{"formula": "Rb2Hf3O6(O2)", "sg": "P-1", "case": "(001)-oriented surface", "xc": "r²SCAN", "specific surface energy [J/m2]": 0.34}